Computed values

Experiment gives YCl3 (C2/m) a formation enthalpy of -935.9 kJ/mol (298 K). YCl3 in C2/m was studied in MACE-MPA-0 (a learned potential that was trained on PBE), at its own relaxed structure and not DFT's, where its formation energy from the elements equals -2.29 eV atom⁻¹.
K2VO2F3 in Pnma was studied in r²SCAN + SOC, where its electronic band gap at the r2SCAN+SOC level equals 3.41 eV.
Within DFT (r2SCAN), ScMgZrCu in P4mm is found to have a CIELAB lightness L* of 81, an a* of 3, a CIELAB b* (+ yellow, − blue) of -1 and a CIELAB chroma of 4.
the 4H-AlN (10-10) surface in P6_3mc (outermost layer AlN, subsurface Al2N2, from the bulk band edges) was studied in hybrid DFT (HSE06), where its surface ionization potential equals 6.70 eV.